Simulation summary

r2SCAN run on orthorhombic Si₆P₂S in Pmma finished: total magnetic moment per formula unit = 0.00 μB
r2SCAN run on orthorhombic Tb₂Ni₃Si₁₀ in Cmmm (remark: 4f moments left out) finished: total magnetic moment per formula unit = 0.00 μB
r2SCAN run on Ni6PdPt12 in R-3 finished: total magnetic moment per formula unit = 9.73 μB
r2SCAN run on tetragonal HfTa₂N in P4/nmm finished: total magnetic moment per formula unit = 0.00 μB
r2SCAN run on LiZn4P11 in F-43m finished: total magnetic moment per formula unit = 0.00 μB
PBEsol run on monoclinic Y₂Fe₂Si₂C in C2/m finished: total magnetic moment per formula unit = 0.00 μB
r2SCAN run on monoclinic Li₅AsO₅ in C2/m finished: total magnetic moment per formula unit = 0.00 μB
r2SCAN run on cubic LiMn₄Fe₃O₁₂ in Im-3 (remark: another spin order may be lower) finished: total magnetic moment per formula unit = 1.0 μB
r2SCAN+rVV10 run on Mg2HgZnPo4 in I-42m finished: total magnetic moment per formula unit = 0.00 μB
r2SCAN run on cubic CoPt₃ in Pm-3m finished: total magnetic moment per formula unit = 3.1 μB
r2SCAN+rVV10 run on orthorhombic Rb₂LiCl₃ in Cmcm finished: total magnetic moment per formula unit = 0.00 μB
r2SCAN run on monoclinic Ta₂Ga₅Al in P2₁ finished: total magnetic moment per formula unit = 0.00 μB
r2SCAN+rVV10 run on monoclinic CsTlTe₃ in P2₁/c finished: total magnetic moment per formula unit = 0.00 μB
r2SCAN+rVV10 run on cubic Ti₂ReOs in Fm-3m finished: total magnetic moment per formula unit = 0.00 μB
rVV10 run on Cr2Te2BrI in Pmm2 finished: total magnetic moment per formula unit = 6.07 μB
r2SCAN run on monoclinic BaSi₃O₇ in C2 finished: total magnetic moment per formula unit = 0.00 μB